- orthorhombic Ba2MnSe4 (Fmmm): PET-OMat-S (machine-learned potential) (remark: not the ground state) conventional cell volume 811.5 Å³, number of atoms in the cell 28
- tetragonal Cs2I (P42/mnm): r²SCAN conventional cell volume 482.5 Å³, number of atoms in the cell 6, volume per atom 80.41 Å³
- tetragonal Fe6AlGe (P4/mmm): GGA-PBEsol conventional cell volume (8 atoms) 92.90 Å³
- Cu3Au-type ScPt3: r²SCAN conventional cell volume 62.96 Å³, number of formula units Z 1
- cubic SrHg3Ti4O12 (Im-3): HSEsol conventional cell volume (40 atoms) 443.6 Å³, volume per atom 11.09 Å³
- rhombohedral ordered ScIn0.5Ga0.5O3 (R3): TPSS conventional cell volume (hexagonal axes) 348.8 Å³, number of atoms in the cell 30
- triclinic tetraphosphorus decasulfide (P-1): r2SCAN+rVV10 conventional cell volume 700.8 Å³, number of formula units Z 2
- orthorhombic W2Tc5Ge2 (Cmcm): r²SCAN conventional cell volume 520.6 Å³, number of atoms in the cell 36
- rhombohedral PbLaBiZrO6 (R3): SevenNet-0 (machine-learned potential) conventional cell volume (hexagonal axes) 495.3 Å³, number of atoms in the cell 30
- orthorhombic In4NAs3 (Amm2): GGA-PBEsol conventional cell volume (16 atoms) 392.4 Å³
- monoclinic Cd2HfSiO6 (Cm): revPBE conventional cell volume 233.8 Å³, number of atoms in the cell 20, volume per atom 11.69 Å³
- trigonal Sc2HfRh2 (P-3m1): LDA conventional cell volume 93.27 Å³, number of atoms in the cell 5
- Y2Ir2Ga (C2/c): r²SCAN conventional cell volume 405.4 Å³, number of atoms in the cell 20
- tetragonal ScAg2 (I4/mmm): B3LYP conventional cell volume 117.4 Å³, number of formula units Z 2
- La3YSb2 (P-4m2): r²SCAN conventional cell volume (Z = 1) 196.1 Å³
- monoclinic NiPtAu2 (P2/m): GGA-PBEsol conventional cell volume 60.00 Å³, number of atoms in the cell 4
- tetragonal Pt8CuAg3 (P-4m2): EAM (force field) conventional cell volume (12 atoms) 187.6 Å³
- orthorhombic ScAuZn (Cmcm): GGA-PBEsol conventional cell volume (12 atoms) 210.7 Å³
- Cu10Sb3 (P63/m): r²SCAN conventional cell volume (26 atoms) 369.2 Å³, volume per atom 14.20 Å³
- monoclinic TiSi4C5 (Cm): GFN1-xTB (tight binding) conventional cell volume (Z = 2) 225.5 Å³
- cubic Hg27NS26 (F-43m): HSEsol conventional cell volume (Z = 4) 5314 Å³
- tetragonal ScRhGa5 (P4/mmm): MS1 conventional cell volume (7 atoms) 117.5 Å³
- monoclinic Cs7LiPb8 (C2/c): r2SCAN+rVV10 conventional cell volume 2885 Å³, number of formula units Z 4
- K4Zn5W6O25 (R3): r²SCAN conventional cell volume (hexagonal axes) 2502 Å³, number of atoms in the cell 120
- cubic zinc(II) sulfide (Pm-3n): r2SCANh conventional cell volume 292.6 Å³, number of atoms in the cell 12
- BeNH (P4/nmm): r2SCAN+rVV10 conventional cell volume (6 atoms) 42.42 Å³
- orthorhombic ZrAu3 (Pmmn): r²SCAN conventional cell volume 146.1 Å³, number of atoms in the cell 8
- orthorhombic In7N3As3Sb (Imm2): GGA-PBEsol conventional cell volume (Z = 2) 635.3 Å³, volume per atom 22.69 Å³
- V2CAs MAX phase: rVV10 conventional cell volume (Z = 2) 97.52 Å³, volume per atom 12.19 Å³
- InAlO3 (R3c): GGA-PBEsol conventional cell volume (hexagonal axes, Z = 6) 306.4 Å³
- orthorhombic V6Ni3Pt (Amm2): SOGGA conventional cell volume (Z = 2) 243.8 Å³
- Tl3Fe5O9 (C2): r²SCAN conventional cell volume 467.5 Å³, number of formula units Z 2